Computed values

[rigid-ion Morse (force field)] SrAl₂TiO₆ (I4̄2m) (remark: doubtful: it relaxed to a cell whose proportions differ from the given one's by over 8%): unit cell volume (20 atoms) = 211.0 Å³, volume per atom = 10.55 Å³
[r²SCAN+rVV10] Rb₂PdSe₂ (Immm): unit cell volume = 288.3 Å³, number of formula units Z = 2
[HISS] YZrIr₂Al (F222): unit cell volume (20 atoms) = 393.8 Å³, volume per atom = 19.69 Å³
[HSE] Li₂GaBS₄ (I4̄): unit cell volume (16 atoms) = 278.1 Å³, volume per atom = 17.38 Å³
[Stillinger-Weber (force field)] zinc telluride (ZnTe) (R3m): unit cell volume (hexagonal axes, 18 atoms) = 511.1 Å³
[SCAN] titanium monosilicide (TiSi) (Cmmm): unit cell volume = 58.29 Å³, number of formula units Z = 2
[DFT-LDA] NaLiClI (R3m): unit cell volume (hexagonal axes) = 272.8 Å³, number of atoms in the cell = 12
[BLYP] LiGa₃ (Pm3̄m): unit cell volume (Z = 1) = 76.58 Å³
[r²SCAN+SOC] AuCuHgSnS₄ (I4̄): unit cell volume = 361.6 Å³, number of formula units Z = 2
[r²SCAN+rVV10+SOC] Ir₂PtAl₄ (R3̄m): unit cell volume (hexagonal axes) = 311.2 Å³, number of atoms in the cell = 21
[PET-OMat-S (machine-learned potential)] PdNi (R-3m): unit cell volume (hexagonal axes, 6 atoms) = 79.52 Å³
[r²SCAN] Zr₃MoN₅ (P2/m): unit cell volume = 420.1 Å³, number of formula units Z = 4
[r²SCAN] Rh₅AuC₄ (P3): unit cell volume = 1017 Å³, number of formula units Z = 8
[r²SCAN] WRhB (Cmcm): unit cell volume = 138.8 Å³, number of atoms in the cell = 12
[r²SCAN] Ag₅Al₂ (C2/m): unit cell volume = 232.3 Å³, number of formula units Z = 2, volume per atom = 16.59 Å³
[optB88-vdW] GeSi₂C₃ (Cm): unit cell volume (24 atoms) = 322.4 Å³
[r²SCAN] RuBi₂AlO₆ (R3̄): unit cell volume (hexagonal axes, 30 atoms) = 350.1 Å³
[r²SCAN+U+rVV10] LiTlMoCl₆ (C2): unit cell volume (Z = 2) = 483.1 Å³
[r²SCAN] anticotunnite lithium sulfide: unit cell volume = 172.8 Å³, number of formula units Z = 4
[r²SCAN] CuGaO3 (R3c): unit cell volume (hexagonal axes, 30 atoms) = 285.9 Å³
[r²SCAN] CaCu2P2 (I4/mmm): unit cell volume = 155.4 Å³, number of formula units Z = 2
[DFT-LDA] Zr2Ir (I4/mcm): unit cell volume (12 atoms) = 230.3 Å³
[r²SCAN] TiTaGe₂Si₂ (F222): unit cell volume (24 atoms) = 361.3 Å³
[r²SCAN] Ru11Pt (Pmm2): unit cell volume (12 atoms) = 163.6 Å³